First-principles data

r2SCAN predicts that Ba3Zn2In2Sn4 (P-3m1) has a lightness (L*) of 75, a CIE 1976 a* coordinate of -1, a CIE b* of 1 and a C* (CIELAB color) of 2.
r2SCAN gives Hf4As3P (P-3m1) a lightness (L*) of 76, a CIE 1976 a* coordinate of -1, a CIE b* of 10 and a C* (CIELAB color) of 10.
r2SCAN gives ZrNi4Ir (F-43m) a lightness (L*) of 81, a CIE 1976 a* coordinate of -4, a CIE b* of 4 and a C* (CIELAB color) of 6.
r2SCAN gives TaNi7As2 (I4/mmm) a lightness (L*) of 82, a CIE 1976 a* coordinate of 1, a CIE b* of 5 and a C* (CIELAB color) of 5.
r2SCAN gives Sc4MgAg3 (Pmmm) a lightness (L*) of 72, a CIE 1976 a* coordinate of 4, a CIE b* of 1 and a C* (CIELAB color) of 4.
r2SCAN gives Ti2Cu2GeSiAs2 (P-4m2) a lightness (L*) of 75, a CIE 1976 a* coordinate of 0.00, a CIE b* of -1 and a C* (CIELAB color) of 1.
r2SCAN gives Ti2WCu (Fm-3m) a lightness (L*) of 81, a CIE 1976 a* coordinate of 6, a CIE b* of 4 and a C* (CIELAB color) of 7.
r2SCAN gives La3Rh2Zn9 (Immm) a lightness (L*) of 81, a CIE 1976 a* coordinate of 1, a CIE b* of 4 and a C* (CIELAB color) of 4.